Computed values

[SevenNet-0 (machine-learned potential)] LaOs2Si2 (I4/mmm, tetragonal): volume of the conventional unit cell (10 atoms) = 181.0 Å³
[DFT-r2SCAN] BaSrNF (R3m, rhombohedral): unit cell volume (hexagonal axes, 12 atoms) = 248.2 Å³, volume per atom = 20.68 Å³
[DFT-r2SCAN] Ru2MnGe (P4/mmm): unit cell volume (4 atoms) = 53.32 Å³
[DFT-PBEsol] Ca4HfN4 (P-1, triclinic): unit cell volume = 297.0 Å³, number of atoms in the cell = 18
[DFT (LDA)] Cs2LiSbCl6 (P4/mmm, tetragonal): unit-cell volume = 275.2 Å³, number of atoms in the cell = 10
[SevenNet-0 (machine-learned potential)] Ti2Au2AlIn (Amm2, orthorhombic): volume of the unit cell (12 atoms) = 210.5 Å³
[PET-OMat-S (machine-learned potential)] Hf2Ti4CN3 (C2, monoclinic): volume of the unit cell (Z = 2) = 253.2 Å³
[r2SCAN+rVV10] CsRbAu2 (Fm-3m, cubic): cell volume = 564.1 Å³, number of formula units Z = 4
[PBE+SOC] Cs2CdHgH6 (Fm-3m): unit cell volume (40 atoms) = 645.2 Å³, volume per atom = 16.13 Å³
[r2SCAN0] K2GeF6 (P-3m1): unit cell volume = 124.1 Å³, number of formula units Z = 1
[AM05] YScGe2 (Pm): unit cell volume = 81.86 Å³, number of formula units Z = 1, volume per atom = 20.47 Å³
[MACE-MPA-0 (machine-learned potential)] Pt6PbAl (P4/mmm, tetragonal): cell volume V (8 atoms) = 131.0 Å³, volume per atom = 16.37 Å³
[DFT-PBE] TaNi2 (I4/mmm): volume of the unit cell (Z = 2) = 79.66 Å³, volume per atom = 13.28 Å³
[AM05] YCoNiB2 (I-4m2): unit cell volume (10 atoms) = 111.9 Å³
[DFT-r2SCAN] Pb2GeO6 (P42/mnm, tetragonal): conventional cell volume (18 atoms) = 222.3 Å³
[MACE-MPA-0 (machine-learned potential)] SrP3 (C2/m, monoclinic): cell volume V (Z = 4) = 358.7 Å³, volume per atom = 22.42 Å³